DFT results

Compound	Space group	System	Method	Remark	Result
GaCoBa	No. 129	-	r2SCAN+rVV10	-	imaginary dielectric function ε_2 (interband only) at 0.5 eV 24; imaginary dielectric function ε_2 (interband only) at 0.75 eV 24; imaginary dielectric function ε_2 (interband only) at 1 eV 21; imaginary dielectric function ε_2 (interband only) at 1.25 eV 19; imaginary dielectric function ε_2 (interband only) at 1.5 eV 18; imaginary dielectric function ε_2 (interband only) at 2 eV 12
(112) AuPd3Ba2Sb4 surface	No. 115	PdSb termination above Ba2PdAuSb2	r2SCAN+rVV10	-	E_surf 0.8 J m-2
AgLaSi2	No. 11	-	r²SCAN	-	ħω_p 2.79 eV; rms Fermi velocity ⟨v_F²⟩^(1/2) 4.34 ×10⁵ m/s; ρ_0λ product 30.1 ×10⁻¹⁶ Ω m²; smallest intraband plasma frequency 1.88 eV; maximum Drude plasma frequency 3.80 eV; ρλ product along the best axis 17.7 ×10⁻¹⁶ Ω m²
Nb5GaAs2	I4/mcm	-	r²SCAN	-	zz component of the Ga electric-field-gradient tensor in its principal axis system 4.75 ×10²¹ V/m²; (V_xx − V_yy)/V_zz at the Ga site 0.00; size of the Ga NMR quadrupolar coupling C_Q 19.7 MHz; highest Ga NQR frequency 9.83 MHz; zz component of the As electric-field-gradient tensor in its principal axis system 10.6 ×10²¹ V/m²; (V_xx − V_yy)/V_zz at the As site 0.44
Y6As3P2Se	No. 12	-	r²SCAN	-	bulk resistivity times mean free path along the axis where the product is largest 46.1 ×10⁻¹⁶ Ω m²
CaAl2Si2-type BaCd2As2	P-3m1	(0001) surface, ending in Cd over As	r2SCAN+rVV10	-	outward shift δz of outer Cd atoms with respect to mid-slab -0.21 angstrom
La2Pt4Ga3Si	C222	neutral Pt vacancy (site 3 of 3), 30-atom cell	r²SCAN	-	average outward displacement of the defect's nearest neighbors -0.125 angstrom; maximum host-atom displacement 0.390 angstrom
K2As3	Fmmm	-	r2SCAN+rVV10	-	C44 10.6 GPa; C55 5.3 GPa; C66 13.4 GPa
MoWLu2	No. 99	-	MACE-MPA-0 (machine-learned potential)	without LO-TO splitting	highest optical phonon frequency at Γ 156 cm^-1
Ga2Fe2S5	No. 194	-	r2SCAN+rVV10	-	orbital-resolved DOS at E_F for Fe 3d (eV⁻¹ per Fe atom) 2.07; orbital-resolved DOS at E_F for Ga 4s (eV⁻¹ per Ga atom) 0.048; orbital-resolved DOS at E_F for Ga 4p (eV⁻¹ per Ga atom) 0.029; orbital-resolved DOS at E_F for S 3p (eV⁻¹ per S atom) 0.10
Sn2Pd2La3	No. 57	-	r²SCAN	-	net spin moment μ_S from a spin-orbit calculation 0.82 μB per formula unit
HfZnCa2S5	No. 36	-	HSE06	-	calculated band gap 2.0 eV
Ca2NH (dicalcium nitride hydride)	No. 227	-	r²SCAN	-	net magnetization 0.0 Bohr magnetons per atom
Hf0.65Zr0.35O1.021N0.653 glass	-	-	r2SCAN+rVV10	a learned potential made the glass	κ_min (Cahill-Pohl, 300 K) 0.96 W/m·K; high-temperature amorphous limit of thermal conductivity (Cahill–Pohl) 1.1 W/m·K; longitudinal wave velocity 5.21 km/s; v_T 2.71 km/s
CuAuNi2	No. 119	-	r²SCAN	-	unit-cell edge length a 3.701 angstrom; unit-cell edge length c 7.310 angstrom
SrSn3Se4	Pm	-	r²SCAN	-	net magnetization 0.0 Bohr magnetons per atom
Sc4NTe3	No. 65	-	r²SCAN	-	orbital-resolved DOS at E_F for Sc 3d (eV⁻¹ per Sc atom) 1.01; orbital-resolved DOS at E_F for N 2p (eV⁻¹ per N atom) 0.043; orbital-resolved DOS at E_F for Te 5s (eV⁻¹ per Te atom) 0.007; orbital-resolved DOS at E_F for Te 5p (eV⁻¹ per Te atom) 0.13
Ac4SiS3	No. 139	-	r2SCAN+rVV10	-	bulk resistivity times mean free path along the axis where the product is largest 28.6 ×10⁻¹⁶ Ω m²
GaInSTe	No. 31	-	PET-MAD-S 1.6 (machine-learned potential)	doubtful: it relaxed to a cell whose proportions differ from the given one's by over 8%	cell volume per atom 29 Å³/atom
ZnRhRuY2	No. 44	-	r²SCAN	-	C44 20.8 GPa; C55 35.5 GPa; C66 43.6 GPa
TlYMgCl6	P-31c	-	r2SCAN+rVV10	-	Bader partial charge averaged over Tl sites 0.80 e; Bader partial charge averaged over Y sites 2.18 e; Bader partial charge averaged over Mg sites 1.74 e; Bader partial charge averaged over Cl sites -0.79 e
LaTlSSe	P-6m2	-	r²SCAN	-	static ε_r 22
Mo6Ti	No. 166	-	r²SCAN	-	bandwidth of hyperbolic dispersion 0.00 eV; mean imaginary dielectric constant ε₂ due to interband transitions at wavelengths of 800 to 2500 nm 50
Sb2SeS2	C2/m	-	r2SCAN + SOC	The undoped crystal's own electrons and holes change the coefficient by 10 μV/K or more up to 10¹⁸ per cm³ at 900 K, and the second set's often at heavier doping and lower temperature too. Those values hang on the gap, and on giving electrons and holes the same relaxation time. r2SCAN usually makes a gap too narrow. HSE06 gives these bands a gap of 1.36 eV	Seebeck coefficient α (undoped, direction of maximum σ, T = 600 K) -359 uV/K; Seebeck coefficient α (undoped, direction of maximum σ, T = 900 K) -282 uV/K; S (undoped, second-best conducting axis, 600 K) -177 uV/K; S (undoped, second-best conducting axis, 900 K) -186 uV/K; undoped Seebeck coefficient along the third-best conducting direction at 600 K -577 uV/K; undoped Seebeck coefficient along the third-best conducting direction at 900 K -353 uV/K